Calculated properties

Crystal & Space group & System & Method & Remark & Result \\
\hline
TlRbSe & F-43m & - & rSCAN & - & directional harmonic mean hole mass ⟨1/m$_{h}$*⟩⁻¹ 1.027 m₀ \\
Ca$_{2}$AsI & P3m1 & shear strain of +3.38% between the [0001] and [1$\bar{1}$00] directions & r²SCAN & doubtful & directional harmonic mean hole mass ⟨1/m$_{h}$*⟩⁻¹ 1.086 m₀ \\
HgTeSe2 & C2/m & - & vdW-DF3-opt2 & doubtful: the gap is so narrow that the bands may be inverted & directional harmonic mean hole mass ⟨1/m$_{h}$*⟩⁻¹ 0.343 m₀ \\
Cd$_{3}$Mg$_{2}$SeTe$_{4}$ & I$\bar{4}$m2 & - & r2SCAN+rVV10 & - & directional harmonic mean hole mass ⟨1/m$_{h}$*⟩⁻¹ 0.334 m₀ \\
Sc4In2AlN7 & R3m & - & r²SCAN & - & directional harmonic mean hole mass ⟨1/m$_{h}$*⟩⁻¹ 0.543 m₀ \\
Li2NbVS4 & P-6m2 & - & PBEsol & - & directional harmonic mean hole mass ⟨1/m$_{h}$*⟩⁻¹ 0.827 m₀; modulus of rigidity (Hill average) 63.66 GPa; Young's modulus E in the Hill approximation 153.8 GPa; elastic stiffness c11 201.9 GPa; elastic stiffness c12 51.58 GPa \\
CdInAlSe$_{4}$ & I$\bar{4}$ & - & BLYP & doubtful & directional harmonic mean hole mass ⟨1/m$_{h}$*⟩⁻¹ 1.404 m₀ \\
Rb$_{2}$SeBr$_{6}$ & Fm$\bar{3}$m & fixed Rb$_{2}$SeCl$_{6}$ cell & LDA & doubtful & directional harmonic mean hole mass ⟨1/m$_{h}$*⟩⁻¹ 0.859 m₀ \\